Formula & Symmetry & Functional & Result \\
\hline
Al$_{3}$La$_{6}$Ni$_{4}$RuSn & P$\bar{6}$m2 & DFT (r2SCAN) & zz component of the Ru electric-field-gradient tensor in its principal axis system 8.79 ×10²¹ V/m²; asymmetry parameter of the electric field gradient at Ru 0.00; modulus of the ruthenium nuclear quadrupole coupling e²Qq/h 97.8 MHz; highest ν$_{NQR}$(Ru) 29.3 MHz; zz component of the Al electric-field-gradient tensor in its principal axis system -1.10 ×10²¹ V/m²; asymmetry parameter of the electric field gradient at Al 0.29 \\
RuZn$_{2}$Zr & Pmmn & DFT (r2SCAN) & zz component of the Zr electric-field-gradient tensor in its principal axis system 5.70 ×10²¹ V/m²; asymmetry parameter of the electric field gradient at Zr 0.17; modulus of the zirconium nuclear quadrupole coupling e²Qq/h 24.2 MHz; highest ν$_{NQR}$(Zr) 7.23 MHz; zz component of the Ru electric-field-gradient tensor in its principal axis system 5.83 ×10²¹ V/m²; asymmetry parameter of the electric field gradient at Ru 0.03 \\
Br$_{6}$PbTlY & P$\bar{3}$1c & r2SCAN+rVV10 & zz component of the Tl electric-field-gradient tensor in its principal axis system 1.82 ×10²¹ V/m²; asymmetry parameter of the electric field gradient at Tl 0.00; zz component of the Pb electric-field-gradient tensor in its principal axis system 3.14 ×10²¹ V/m²; asymmetry parameter of the electric field gradient at Pb 0.00; zz component of the Y electric-field-gradient tensor in its principal axis system -0.196 ×10²¹ V/m²; asymmetry parameter of the electric field gradient at Y 0.00 \\
KTlO2 & R-3m & DFT (r2SCAN) & zz component of the K electric-field-gradient tensor in its principal axis system -3.53 ×10²¹ V/m²; asymmetry parameter of the electric field gradient at K 0.00; modulus of the potassium nuclear quadrupole coupling e²Qq/h 5.15 MHz; highest ν$_{NQR}$(K) 2.57 MHz; zz component of the Tl electric-field-gradient tensor in its principal axis system 11.1 ×10²¹ V/m²; asymmetry parameter of the electric field gradient at Tl 0.00 \\
Y2Sc2C & P-3m1 & DFT (r2SCAN) & zz component of the Y electric-field-gradient tensor in its principal axis system -6.26 ×10²¹ V/m²; asymmetry parameter of the electric field gradient at Y 0.00; zz component of the Sc electric-field-gradient tensor in its principal axis system 0.60 ×10²¹ V/m²; asymmetry parameter of the electric field gradient at Sc 0.00; modulus of the scandium nuclear quadrupole coupling e²Qq/h 3.20 MHz; highest ν$_{NQR}$(Sc) 0.687 MHz \\
Bi$_{2}$La$_{4}$Sn & I$\bar{4}$2d & r2SCAN+rVV10 & zz component of the La electric-field-gradient tensor in its principal axis system -4.63 ×10²¹ V/m²; asymmetry parameter of the electric field gradient at La 0.32; modulus of the lanthanum nuclear quadrupole coupling e²Qq/h 23.1 MHz; highest ν$_{NQR}$(La) 4.89 MHz; zz component of the Sn electric-field-gradient tensor in its principal axis system 5.05 ×10²¹ V/m²; asymmetry parameter of the electric field gradient at Sn 0.00 \\
BrO$_{5}$Rb$_{11}$ & C2/m & r2SCAN+rVV10 & zz component of the Br electric-field-gradient tensor in its principal axis system 6.67 ×10²¹ V/m²; asymmetry parameter of the electric field gradient at Br 0.58; modulus of the bromine nuclear quadrupole coupling e²Qq/h 49.8 MHz; highest ν$_{NQR}$(Br) 26.2 MHz \\
Al$_{5}$LaPd & P4/mmm & DFT (r2SCAN) & zz component of the La electric-field-gradient tensor in its principal axis system 1.96 ×10²¹ V/m²; asymmetry parameter of the electric field gradient at La 0.00; modulus of the lanthanum nuclear quadrupole coupling e²Qq/h 9.75 MHz; highest ν$_{NQR}$(La) 2.09 MHz; zz component of the Pd electric-field-gradient tensor in its principal axis system -1.78 ×10²¹ V/m²; asymmetry parameter of the electric field gradient at Pd 0.00 \\
Cl$_{10}$FeW$_{2}$ & C2/c & r2SCAN+U+rVV10 & zz component of the Fe electric-field-gradient tensor in its principal axis system 17.7 ×10²¹ V/m²; asymmetry parameter of the electric field gradient at Fe 0.19 \\
Mg$_{4}$Pd$_{3}$Rh & R$\bar{3}$m & DFT (r2SCAN) & zz component of the Rh electric-field-gradient tensor in its principal axis system -0.11 ×10²¹ V/m²; asymmetry parameter of the electric field gradient at Rh 0.00 \\
In$_{2}$Nb$_{2}$S$_{6}$Zr & R32 & r2SCAN+rVV10 & zz component of the In electric-field-gradient tensor in its principal axis system -4.02 ×10²¹ V/m²; asymmetry parameter of the electric field gradient at In 0.00; modulus of the indium nuclear quadrupole coupling e²Qq/h 75.1 MHz; highest ν$_{NQR}$(In) 12.5 MHz; zz component of the Zr electric-field-gradient tensor in its principal axis system -1.72 ×10²¹ V/m²; asymmetry parameter of the electric field gradient at Zr 0.00 \\
LaCo4Ga & P-6m2 & DFT (r2SCAN) & zz component of the La electric-field-gradient tensor in its principal axis system 11.0 ×10²¹ V/m²; asymmetry parameter of the electric field gradient at La 0.00; modulus of the lanthanum nuclear quadrupole coupling e²Qq/h 54.9 MHz; highest ν$_{NQR}$(La) 11.8 MHz; zz component of the Ga electric-field-gradient tensor in its principal axis system -7.07 ×10²¹ V/m²; asymmetry parameter of the electric field gradient at Ga 0.00 \\